First-principles data

formula & symmetry & theory & result \\
\hline
Pb$_{2}$MgTeO$_{6}$ & R3, #146 & r2SCAN & unit cell volume (hexagonal axes, 30 atoms) 382.5 Å³; volume per atom 12.75 Å³ \\
HfCrSi$_{2}$C$_{4}$ & P3m1, #156 & HSE06 & unit cell volume 94.99 Å³; number of formula units Z 1 \\
Ca$_{2}$Ga$_{2}$O$_{5}$ & Ima2, #46 & r2SCAN+rVV10 & unit cell volume (36 atoms) 430.9 Å³ \\
wurtzite GaN & P63mc & LDA & unit cell volume (Z = 2) 44.89 Å³ \\
Cs2NpI2Br4 & I4/mmm & r2SCAN+rVV10 & unit cell volume 718.9 Å³; number of formula units Z 2 \\
MgCdZn$_{2}$Se$_{4}$ & I-42m, #121 & AM05 & unit cell volume 397.5 Å³; number of atoms in the cell 16 \\
Cs3Bi & P213 & PBE & unit cell volume 873.0 Å³; number of formula units Z 4 \\
Sc$_{2}$Se & P6$_{3}$mc, #186 & MS-B86bl & unit cell volume 138.6 Å³; number of atoms in the cell 6 \\
Rb$_{2}$HgSe$_{2}$ & Ibam, #72 & r2SCAN+rVV10 & unit cell volume 696.0 Å³; number of atoms in the cell 20 \\
BaSnN$_{2}$ & P4/nmm, #129 & r2SCAN & unit cell volume 143.1 Å³; number of atoms in the cell 8 \\
MgTiO3 & P4mm & r2SCAN+D3(BJ)-ATM & unit cell volume 61.31 Å³; number of formula units Z 1 \\
WSeTe & P6$_{3}$mc, #186 & rev-vdW-DF2 & unit cell volume 137.2 Å³; number of formula units Z 2 \\